Computed values

C4CrSiTi2 (space group P3m1), in the Ti2SiMoC4 lattice by r²SCAN -> transverse speed of sound in a polycrystal 4.357 km/s, elastic Debye temperature 628.0 K
Fe5BSi2 (space group I4/mcm) by r²SCAN -> transverse speed of sound in a polycrystal 3.968 km/s, elastic Debye temperature 600.2 K
Cd6S5Se (space group Pmm2) by PBEsol -> transverse speed of sound in a polycrystal 1.856 km/s, elastic Debye temperature 212.3 K
Ca6SSe4Te (space group C2/m) by PBEsol -> transverse speed of sound in a polycrystal 2.955 km/s, elastic Debye temperature 330.0 K
NbS5Ta (space group C2) by PET-OMAD-S (machine-learned potential) -> transverse speed of sound in a polycrystal 2.407 km/s, elastic Debye temperature 290.2 K
AsIr2SbSe2 (space group P21) by MACE-MPA-0 (machine-learned potential) -> transverse speed of sound in a polycrystal 2.769 km/s, elastic Debye temperature 342.3 K
Ge2In3Sb3Sn (space group R3) by SevenNet-l3i5 (machine-learned potential) -> transverse speed of sound in a polycrystal 1.345 km/s, elastic Debye temperature 147.3 K